| Compound | Space group | System | Method | Result |
|---|---|---|---|---|
| wurtzite-derived Zn2PN3 | - | (010) biaxial strain, ε = +1% | r2SCAN meta-GGA | lowest q = 0 optical phonon frequency ν_opt (minus sign if imaginary) 130.2 1/cm; average ε∞ 5.048; n∞ (orientational average) 2.247 |
| Ca2ZnSSe2 | #36 | - | DFT (PBEsol) | lowest q = 0 optical phonon frequency ν_opt (minus sign if imaginary) 65.32 1/cm; average ε∞ 5.025; n∞ (orientational average) 2.242 |
| Mo2Si | #140 | strained +3.6% in shear between [100] and [001] | HSE06 hybrid DFT | lowest q = 0 optical phonon frequency ν_opt (minus sign if imaginary) 130.7 1/cm |
| MgCd3S2Se2 | #160 | P = 3 GPa | r2SCAN meta-GGA | lowest q = 0 optical phonon frequency ν_opt (minus sign if imaginary) 24.19 1/cm; average ε∞ 5.430; n∞ (orientational average) 2.330 |
| InSb2Te | #2 | (010) biaxial strain, ε = -0.5% | DFT (PBEsol) | lowest q = 0 optical phonon frequency ν_opt (minus sign if imaginary) 35.77 1/cm |
| VMoGe4 | #12 | - | HISS | lowest q = 0 optical phonon frequency ν_opt (minus sign if imaginary) 143.8 1/cm |
| TaNbWMo | #99 | - | PET-OMat-S (machine-learned potential) | lowest q = 0 optical phonon frequency ν_opt (minus sign if imaginary) 116.6 1/cm |
| LaNi2P2 | #139 | P = 6 GPa | HSE06 hybrid DFT | lowest q = 0 optical phonon frequency ν_opt (minus sign if imaginary) 124.5 1/cm |
| Ti2TaZrN4 | I4/mmm | - | MACE-MPA-0 (machine-learned potential) | lowest q = 0 optical phonon frequency ν_opt (minus sign if imaginary) 71.95 1/cm |
| InAl2GaAsSb3 | #6 | - | PET-MAD-S 1.6 (machine-learned potential) | lowest q = 0 optical phonon frequency ν_opt (minus sign if imaginary) 37.26 1/cm |
| CsRb3K2Tl2Te4 | #6 | - | HSE06 hybrid DFT | lowest q = 0 optical phonon frequency ν_opt (minus sign if imaginary) 13.37 1/cm |
| RhPt4Al5 | P4/mmm | - | DFT (PBEsol) | lowest q = 0 optical phonon frequency ν_opt (minus sign if imaginary) 47.00 1/cm |